Simulation summary

With DFT (r2SCAN), we obtain for Ti5V8 in R-3m a bulk resistivity times mean free path along the axis where the product is largest of 32.8 ×10⁻¹⁶ Ω m² and a current spin polarisation P of 1 %.